Computed values

With DFT-PBEsol, we obtain for orthorhombic NiPt2Pd3Fe2 [Pmm2, #25] a unit cell volume of 108.1 Å³ and a number of formula units Z of 1.

With DFT-HSE06, we obtain for monoclinic InCuSiSe4 [C2, #5] a unit cell volume (14 atoms) of 357.6 Å³ and a volume per atom of 25.55 Å³.

Calculations on KGdCo2O6 [P4/mmm] with SevenNet-0 (machine-learned potential) yield a unit cell volume of 113.2 Å³, a number of formula units Z of 1 and a volume per atom of 11.32 Å³.

Calculations on rhombohedral Ba3Mn2O8 (barium manganate(V)) [R-3m, #166] with DFT-HSE06 yield a unit cell volume (hexagonal axes, 39 atoms) of 608.1 Å³.

Calculations on zircon-type yttrium chromate(V) with revPBE+D3 (remark: D3 may have made this false) yield a unit cell volume of 324.5 Å³, a number of formula units Z of 4 and a volume per atom of 13.52 Å³.

Calculations on orthorhombic Zn4HgSe4Te [Imm2, #44] with DFT-HSE06 yield a unit cell volume of 509.5 Å³ and a number of formula units Z of 2.

Calculations on tetragonal SnMgO2 [I4mm, #107] with DFT (LDA) yield a unit cell volume of 130.7 Å³, a number of atoms in the cell of 8 and a volume per atom of 16.34 Å³.

With DFT-HSE06, we obtain for Sc4Sb2PTe [P4/mmm] a unit cell volume (Z = 1) of 188.4 Å³.

Calculations on tetragonal CuPd2Hf [I4/mmm, #139] with vdW-DF3-opt2 yield a unit cell volume (Z = 2) of 121.4 Å³.

Calculations on trigonal CrMnTiO6 [P312, #149] with DFT-PBEsol (remark: not the ground state) yield a unit cell volume of 85.13 Å³ and a number of formula units Z of 1.

Calculations on triclinic Hg2AuAgS2 [P-1, #2] with mBEEF (remark: doubtful: it relaxed to a cell whose proportions differ from the given one's by over 8%) yield a unit cell volume (6 atoms) of 165.9 Å³ and a volume per atom of 27.65 Å³.

Calculations on V5Ag [P2/m] with DFT-PBEsol yield a unit cell volume of 81.32 Å³, a number of formula units Z of 1 and a volume per atom of 13.55 Å³.

Calculations on δ3-molybdenum mononitride with BEEF-vdW yield a unit cell volume of 163.0 Å³ and a number of atoms in the cell of 16.

With DFT-r2SCAN, we obtain for Fe3Te [P63/mmc] a unit cell volume of 126.0 Å³ and a number of formula units Z of 2.

Calculations on trigonal RuCr2PdP4 [P-3m1, #164] with DFT-PBE yield a unit cell volume of 109.8 Å³, a number of formula units Z of 1 and a volume per atom of 13.72 Å³.

With r²SCAN+D4, we obtain for monoclinic BaHBr2 [P2/m, #10] a unit cell volume of 230.3 Å³ and a number of formula units Z of 2.

With SevenNet-0 (machine-learned potential), we obtain for orthorhombic Sn2HfPb3O9 [Cmmm, #65] a unit cell volume of 425.3 Å³ and a number of formula units Z of 2.

Calculations on tetragonal Li2AgNaBa4Te4F4 [I-42m, #121] with DFT-r2SCAN yield a unit cell volume of 818.7 Å³ and a number of formula units Z of 2.

Calculations on tetragonal FeMn5Ge2 [P-4m2, #115] with r²SCAN+rVV10 yield a unit cell volume of 102.7 Å³ and a number of atoms in the cell of 8.

Calculations on cubic Hg2Sb2O7 (mercury pyroantimonate) [Fd-3m, #227] with DFT-r2SCAN yield a unit cell volume of 1124 Å³ and a number of formula units Z of 8.

With HISS, we obtain for monoclinic AuAgCa2P2 [C2/m, #12] a unit cell volume of 501.1 Å³, a number of formula units Z of 4 and a volume per atom of 20.88 Å³.

With PET-OMAD-S (machine-learned potential), we obtain for tetragonal ZnPbTe2 [I-42d, #122] a unit cell volume of 565.8 Å³ and a number of atoms in the cell of 16.

With DFT-r2SCAN, we obtain for monoclinic In2Zn2N2SO [Pm, #6] a unit cell volume of 125.9 Å³ and a number of formula units Z of 1.

Calculations on WC-type zirconium monosulfide with MACE-MPA-0 (machine-learned potential) yield a unit cell volume of 35.43 Å³, a number of formula units Z of 1 and a volume per atom of 17.72 Å³.